First-principles data

formula & symmetry & case & functional & result \\
\hline
I8 Sn3 Sr1 & R$\bar{3}$m, rhombohedral & - & r2SCAN+rVV10 & E(VB) − E(VB−1) 0.01 eV \\
Br3 Cs1 Pd1 & C2/m, monoclinic & (010)-oriented surface, 21.4 Å film & mBEEF & surface ionization potential 6.67 eV \\
Cu1 In4 Ni2 & R$\bar{3}$m, rhombohedral & - & DFT-PBEsol & C$_{33}$ 113.0 GPa; C$_{44}$ 36.37 GPa; Poisson's ratio ν$_{H}$ in the Hill approximation 0.373; polycrystalline longitudinal sound velocity 3.877 km/s; speed of sound (shear waves, polycrystal) 1.745 km/s; Debye temperature from elastic constants 221.9 K \\
Fe2CoNi4W & P4/mmm & 2 + 2 superlattice & DFT-PBEsol & E$_{f}$ -0.05 eV/atom \\